Calculated properties

r²SCAN run on monoclinic Ag2F3 in C2/c, monoclinic finished: average net Bader charge per Ag atom = 1.02 e, average net Bader charge per F atom = -0.68 e
r²SCAN run on triclinic ThV2O7·2H2O in P-1, triclinic finished: average net Bader charge per Th atom = 2.94 e, average net Bader charge per V atom = 2.28 e, average net Bader charge per O atom = -1.12 e, average net Bader charge per H atom = 0.64 e
r2SCAN+U+rVV10 run on monoclinic (O2)Mn2F9 in C2/c, monoclinic finished: average net Bader charge per Mn atom = 2.27 e, average net Bader charge per O atom = 0.32 e, average net Bader charge per F atom = -0.58 e
r2SCAN+rVV10 run on monoclinic Tl4N2Br5 in C2/m, monoclinic finished: average net Bader charge per Tl atom = 0.74 e, average net Bader charge per N atom = -0.04 e, average net Bader charge per Br atom = -0.58 e
r²SCAN run on Mg2Pd3In2 in R-3m finished: average net Bader charge per Mg atom = 1.53 e, average net Bader charge per Pd atom = -1.29 e, average net Bader charge per In atom = 0.41 e
r²SCAN run on orthorhombic K2AgH3 in Cmce, orthorhombic finished: average net Bader charge per K atom = 0.79 e, average net Bader charge per Ag atom = -0.02 e, average net Bader charge per H atom = -0.52 e
r2SCAN+rVV10 run on triclinic C20H19N in P-1, triclinic finished: average net Bader charge per C atom = 0.02 e, average net Bader charge per H atom = 0.04 e, average net Bader charge per N atom = -1.29 e
r²SCAN run on orthorhombic Cs4Zn2PbSn in Amm2, orthorhombic finished: average net Bader charge per Cs atom = 0.67 e, average net Bader charge per Zn atom = -0.25 e, average net Bader charge per Pb atom = -1.10 e, average net Bader charge per Sn atom = -1.07 e